We ran r²SCAN on La2Rh3AgSb4 (P-4m2) and found that its CIE L* is 71, its a* coordinate in CIELAB color space is -3, its b* is 2 and its CIELAB chroma C* is 4.
When AgBi2ScS5 (Cmc21) is calculated with r2SCAN shifted to the HSE06 gap with spin–orbit coupling, the n∞ is 3.22, the high-frequency dielectric constant ε∞ is 10.4, the RI at 589 nm is 3.88, the long-wavelength Δn is 0.407, the birefringence Δn at 589 nm is 0.690 and the lowest photon energy with direct absorption coefficient α_dir ≥ 1 μm⁻¹ is 1.54 eV.
When KLaSiO4 (Pnma) is calculated with r²SCAN, the Vzz at the K nucleus is 1.53 ×10²¹ V/m², the asymmetry parameter η of the K EFG tensor is 0.28, the absolute value of eQV_zz/h at the potassium nucleus is 2.24 MHz, the position of the highest-frequency peak in the potassium NQR spectrum is 1.13 MHz, the Vzz at the La nucleus is 16.0 ×10²¹ V/m² and the asymmetry parameter η of the La EFG tensor is 0.79.
We ran r2SCAN+D4 on KNaMg2As2 (P4mm) and found that its wavenumber of the lowest-lying optical phonon at the Brillouin zone centre (negative if imaginary) is 85.99 cm⁻¹, its mean electronic dielectric constant ε∞ is 6.339 and its long-wavelength index of refraction (isotropic average) is 2.518.
When Sc3RhZn3Ge2 (P-62m) is calculated with r²SCAN, the bulk modulus B0 is 107 GPa.
We ran r2SCAN+rVV10 on rhombohedral perovskite cesium trichlorogermanate and found that its Vzz at the Cs nucleus is 0.152 ×10²¹ V/m², its asymmetry parameter η of the Cs EFG tensor is 0.00, its absolute value of eQV_zz/h at the cesium nucleus is 0.013 MHz, its position of the highest-frequency peak in the cesium NQR spectrum is 0.003 MHz, its Vzz at the Ge nucleus is -5.95 ×10²¹ V/m² and its asymmetry parameter η of the Ge EFG tensor is 0.00.
We ran r²SCAN on CoRhPd (Cmcm) and found that its real part ε1 of the complex permittivity for 633 nm light is -14 and its imaginary part of the dielectric constant at a wavelength of 633 nm is 34.
When Pt in dilute solid solution in La2Rh3Au4 (Fmmm) is calculated with r²SCAN (remark: it replaces Rh), the dissolution energy at saturation is -0.04 eV and the relaxation volume ΔV_rel is 1.2 Å³ per solute atom.
We ran rVV10 on B2 cobalt monosilicide (spins ferromagnetic) and found that its mean atomic volume is 10.9 A^3/atom.
We ran HISS on ReIr3 (P63/mmc) (remark: doubtful) and found that its average DOS within approximately ±0.2 eV of the Fermi level is 0.748 states/eV per atom.
When p-type conduction in Ga2AlSb3 (I-4m2) is calculated with HSE06 with spin–orbit coupling, the S at carrier concentration 1e+18 cm⁻³ and T = 600 K is 499 uV/K, the S at carrier concentration 1e+19 cm⁻³ and T = 600 K is 304 uV/K and the S at carrier concentration 1e+20 cm⁻³ and T = 600 K is 135 uV/K.
When a N substitutional on O (N_O) in hexagonal barium aluminum oxide (P63) (site 6c at 0.18 0.68 0.74) is calculated with r2SCAN with HSE06 band edges (remark: further charges may be stable), the full width at half maximum of the emission band at 300 K for hole capture at charge -1 is 0.68 eV.
We ran PBEsol on Rb3Na2I5 (Immm) and found that its wavenumber of the lowest-lying optical phonon at the Brillouin zone centre (negative if imaginary) is 17.85 cm⁻¹, its mean electronic dielectric constant ε∞ is 3.234 and its long-wavelength index of refraction (isotropic average) is 1.798.
When Cd4S2SeTe (R3m) (-0.75% uniaxial strain along [1-100]) is calculated with PET-OMAD-S (machine-learned potential) (remark: without LO-TO splitting), the ω_max(Γ) is 288 cm⁻¹.
When a random alloy of Al3.733Y0.267C3 (R-3m) is calculated with HSE06 (remark: The semilocal gap was 0.06 eV narrower at other k-points than at the end members' valleys, so the gap is too wide by about that), the calculated E_gap with SO coupling is 1.83 eV.
We ran r2SCAN+U on CoMnSeO6 (C2/c) and found that its E_VBM − E_VBM(opposite spin) is 0.14 eV and its energy of the other spin channel's band edge above the conduction band minimum is 1.76 eV.